Computed values

When LaAuAl3 (I4mm) is calculated with PBEsol + SOC, the superconducting Tc for a Coulomb pseudopotential of 0.10 is 0.00 K and the superconducting Tc for a Coulomb pseudopotential of 0.16 is 0.00 K.

When δ-H2Y is calculated with DFT-r2SCAN, the superconducting Tc for a Coulomb pseudopotential of 0.10 is 0.15 K and the superconducting Tc for a Coulomb pseudopotential of 0.16 is 0.00 K.

We ran PBEsol + SOC on 1T-CoTe2 and found that its superconducting Tc for a Coulomb pseudopotential of 0.10 is 1.1 K and its superconducting Tc for a Coulomb pseudopotential of 0.16 is 0.28 K.

When CSc3Sn (Pm-3m) is calculated with PBEsol + SOC, the superconducting Tc for a Coulomb pseudopotential of 0.10 is 0.00 K and the superconducting Tc for a Coulomb pseudopotential of 0.16 is 0.00 K.

When Ba2ZnGa4Al3 (P-4m2) is calculated with DFT-r2SCAN, the superconducting Tc for a Coulomb pseudopotential of 0.10 is 0.40 K and the superconducting Tc for a Coulomb pseudopotential of 0.16 is 0.00 K.

When C49 HfSi2 (Cmcm) is calculated with DFT-r2SCAN, the superconducting Tc for a Coulomb pseudopotential of 0.10 is 0.00 K and the superconducting Tc for a Coulomb pseudopotential of 0.16 is 0.00 K.